DFT results

We ran GGA-PBEsol on AuAgCd2 (Fm-3m) and found that its cell volume V (16 atoms) is 291.5 Å³. We ran r²SCAN on Li3TbHo2Se6 (C2/m) and found that its cell volume V (24 atoms) is 552.2 Å³. We ran PET-MAD-S 1.6+D3(BJ) (machine-learned potential) on SrPbPI (Pmm2) and found that its cell volume V is 175.6 Å³ and its number of atoms in the cell is 4. When CuBS2 (P3m1) is calculated with r²SCAN+rVV10, the cell volume V is 57.16 Å³ and the number of atoms in the cell is 4. We ran SCAN+rVV10 on Hf3Te2 (I4/mmm) and found that its cell volume V is 245.5 Å³ and its number of atoms in the cell is 10. We ran r²SCAN on Ti3B2O (Cmmm) and found that its cell volume V (12 atoms) is 123.0 Å³. When Mg2Ga2O5 (P6_3/mmc) is calculated with MACE-MPA-0 (machine-learned potential), the cell volume V (Z = 2) is 203.3 Å³. We ran BLYP on AlInO2 (I4mm) and found that its cell volume V is 130.0 Å³ and its number of formula units Z is 2. When CoHC5O4 (C2/m) is calculated with r²SCAN, the cell volume V (44 atoms) is 436.5 Å³. When PdNi3Si2 (P-3m1) is calculated with GGA-PBE, the cell volume V (Z = 1) is 71.41 Å³. When In2AlF6 (C2/m) is calculated with GGA-PBEsol, the cell volume V is 249.9 Å³ and the number of atoms in the cell is 18. We ran GGA-PBE on Li2NH (Pnma) and found that its cell volume V (Z = 4) is 136.3 Å³. We ran r²SCAN on Li3AsF6 (C2/m) and found that its cell volume V (40 atoms) is 466.4 Å³ and its volume per atom is 11.66 Å³. We ran GGA-PBEsol on NbCoGa2 (P4/mmm) and found that its cell volume V is 54.79 Å³ and its number of atoms in the cell is 4. We ran SevenNet-l3i5 (machine-learned potential) on RbKNaSb (P6_3mc) and found that its cell volume V is 321.3 Å³ and its number of formula units Z is 2. When Li4TiCO6 (C2) is calculated with MACE-MPA-0 (machine-learned potential), the cell volume V (24 atoms) is 250.2 Å³ and the volume per atom is 10.42 Å³. When LaIrPb3 (I4mm) is calculated with GGA-PBE, the cell volume V is 285.7 Å³, the number of formula units Z is 2 and the volume per atom is 28.57 Å³. We ran PBE+U on Ni3GeO5 (P4/nmm) and found that its cell volume V (Z = 2) is 201.4 Å³. We ran GGA-PBEsol on BAl2N3 (Cc) and found that its cell volume V (Z = 4) is 210.9 Å³ and its volume per atom is 8.786 Å³. We ran rev-vdW-DF2 on CdSn2O3 (P4mm) and found that its cell volume V (12 atoms) is 214.2 Å³. When Ag2TiSnO6 (P2/m) is calculated with r²SCAN+rVV10, the cell volume V is 988.8 Å³ and the number of atoms in the cell is 80. When MnTiF6 (Fm-3m) is calculated with WC, the cell volume V is 498.8 Å³ and the number of formula units Z is 4. When HgS (R3m) is calculated with GGA-PBEsol, the cell volume V (hexagonal axes, 18 atoms) is 456.6 Å³ and the volume per atom is 25.37 Å³. When PtCd3 (P4/mmm) is calculated with TPSS, the cell volume V (Z = 1) is 76.79 Å³. We ran r²SCAN on Pd3Au7 (C2/m) and found that its cell volume V (20 atoms) is 333.8 Å³. We ran GGA-PBE on Sn2GeSi (P3m1) and found that its cell volume V is 115.4 Å³ and its number of atoms in the cell is 4. When WCu5 (Amm2) is calculated with PET-OMat-S (machine-learned potential), the cell volume V is 152.4 Å³ and the number of atoms in the cell is 12. We ran PBE+D3(BJ) on IrTe2 (P-3m1) and found that its cell volume V (Z = 1) is 71.06 Å³ and its volume per atom is 23.69 Å³. We ran GGA-PBEsol on Hf6Sb2As (P-62m) and found that its cell volume V (Z = 1) is 183.4 Å³ and its volume per atom is 20.38 Å³. When HfZr2Ti3Nb3Pd3 (Cmm2) is calculated with optPBE-vdW, the cell volume V (Z = 2) is 433.4 Å³ and the volume per atom is 18.06 Å³. When ZrSe2 (P-3m1) is calculated with PBE+D3(BJ), the cell volume V is 72.95 Å³ and the number of atoms in the cell is 3. We ran MACE-MPA-0+D3(BJ) (machine-learned potential) on CsCu2BiCl6 (R-3) and found that its cell volume V (hexagonal axes, 30 atoms) is 977.8 Å³.